Computed values

| compound | space group | theory | result |
|---|---|---|---|
| CsZn2ScBr8 | R-3 | r2SCAN+rVV10 | minimum zinc–bromine bond distance d_min 2.32 angstrom; minimum scandium–bromine bond distance d_min 2.65 angstrom; minimum cesium–bromine bond distance d_min 3.83 angstrom |
| Co2NiGaSn2 | Cmmm | r²SCAN | bulk modulus B0 123 GPa |
| Y6PtTe2 | P-62m | r2SCAN+rVV10 | total spin moment M_spin with spin–orbit coupling (SOC) 1.17 μB per formula unit |
| Nb6FeGa2 | P-62m | r²SCAN | Im ε_inter at ħω = 3 eV 19; Im ε_inter at ħω = 5 eV 13 |